Calculated properties

crystal  symmetry  method  result
Sc2S2Se  No. 166  HSE06+D3  unit cell volume (hexagonal axes, 15 atoms) 341.8 Å³
ordered GaAs0.5Sb0.5  No. 156  PBE  unit cell volume (4 atoms) 107.8 Å³; volume per atom 26.94 Å³
Pd6Au3In  No. 11  r²SCAN  unit cell volume 322.8 Å³; number of formula units Z 2
HfPtS4  No. 10  PBE+D3(BJ)  unit cell volume 118.5 Å³; number of formula units Z 1